DFT results

r2SCAN+rVV10 predicts that amorphous B40N29C26H5 at 2.965 g/cm³ (remark: a learned potential made the glass; the glass is under strong stress) has a pressure (p) of 14.1 GPa.

PET-OMAD-S (machine-learned potential) predicts that Na2MgZrSeS3 (space group C2/m) (C2/m order with 50% unlike pairs) has a transverse sound velocity v_t of the polycrystalline aggregate of 2.955 km s⁻¹ and a Debye temperature (elastic) of 356.6 K.